Simulation summary

| Crystal | Space group | System | Functional | Remark | Result |
|---|---|---|---|---|---|
| tetragonal Cu₄TiS₄ | I4̄2m, #121 | hole carriers | HSE06 + SOC | - | Seebeck coefficient at 600 K and a carrier concentration of 1e+18 cm⁻³ 757 uV/K; Seebeck coefficient at 600 K and a carrier concentration of 1e+19 cm⁻³ 559 uV/K; Seebeck coefficient at 600 K and a carrier concentration of 1e+20 cm⁻³ 363 uV/K; Seebeck coefficient at 600 K and a carrier concentration of 1e+21 cm⁻³ 179 uV/K |
| cubic La₈MgAl₇O₂₄ | Pm3̄m, #221 | - | r²SCAN | - | electron occupation of the 2p subshell per oxygen atom 5.0; DOS-weighted average of E − EF over occupied O 2p states -2.07 eV |
| orthorhombic LaSeF | Pnma, #62 | - | r2SCAN+rVV10 | - | electron occupation of the 5d subshell per lanthanum atom 1.4; mean energy of the filled lanthanum 5d states measured from the valence band edge -2.87 eV; electron occupation of the 4f subshell per lanthanum atom 0.2; mean energy of the filled lanthanum 4f states measured from the valence band edge -1.73 eV; electron occupation of the 4p subshell per selenium atom 4.7; mean energy of the filled selenium 4p states measured from the valence band edge -0.85 eV |
| cubic Fr₂TlInF₆ | Fm3̄m, #225 | - | r2SCAN shifted to the HSE06 gap | - | lowest photon energy with direct absorption coefficient α_dir ≥ 10 μm⁻¹ 5.93 eV; coefficient of direct absorption for 589 nm light 0.00 per μm; η_max of an ideal 0.5 μm thick solar cell (direct transitions only) 0.0 % |
| CaYPd5P2 | P4/mmm | - | r²SCAN | - | plasma frequency 3.13 eV; square root of the mean-square Fermi velocity 5.86 ×10⁵ m/s; bulk resistivity × electron mean free path 30.4 ×10⁻¹⁶ Ω m²; ħω_p,min 2.32 eV; ωp,max 3.47 eV; electrical resistivity times electron mean free path (ρ·λ) for transport along the best axis 25.2 ×10⁻¹⁶ Ω m² |
| SrP3 | C2/m | self-trapped electron | r²SCAN | no self-trapped carrier was found | polaron binding energy 0.00 eV |
| Te-As-Se-Si glass (22 at.% As, 13.2 at.% Se and 12 at.% Si, balance Te) | - | - | a learned potential | - | ρ 4.792 g cm⁻³; number density of atoms 29.552 atoms/nm³; average coordination number 2.544 |
| triclinic Al₂Si₄O₁₀(O₂) | P1̄, #2 | n-type carriers | HSE06 + SOC | The electrons are so heavy that they may hop rather than move in bands, which the calculation assumes | Seebeck coefficient at 900 K and a carrier concentration of 1e+18 cm⁻³ -742 uV/K; Seebeck coefficient at 900 K and a carrier concentration of 1e+19 cm⁻³ -543 uV/K; Seebeck coefficient at 900 K and a carrier concentration of 1e+20 cm⁻³ -344 uV/K; Seebeck coefficient at 900 K and a carrier concentration of 1e+21 cm⁻³ -140 uV/K |
| ZrSi3 on amorphous Al2O3 | - | - | r²SCAN | a learned potential made the glass | separated-electrode WF 4.300 eV; unrelaxed work of separation 1.174 J/m2 |
| rhombohedral ordered Mg₀.₈Hg₀.₂S | R3m, #160 | point defect N_S, 3a site, fractional coordinates 0, 0, 0.15, growth limit where the defect forms most readily | r2SCAN with HSE06 band edges | further charges may be stable | formation energy ΔEf with the Fermi level at the center of the bandgap 3.45 eV |
| rhombohedral Cs₃(B₁₂H₁₂)At | R3̄m, #166 | - | HSE | - | calculated direct gap Eg^dir 5.15 eV; calculated electronic band gap Eg with SOC included 4.38 eV; calculated lowest direct energy gap with spin–orbit effects 4.38 eV |
| monoclinic Bi₇Sb₅ | Cm, #8 | - | r2SCAN+rVV10 | - | Bi 6s partial density of states at the Fermi level per eV per Bi atom 0.003; Bi 6p partial density of states at the Fermi level per eV per Bi atom 0.009; Sb 5s partial density of states at the Fermi level per eV per Sb atom 0.001; Sb 5p partial density of states at the Fermi level per eV per Sb atom 0.020 |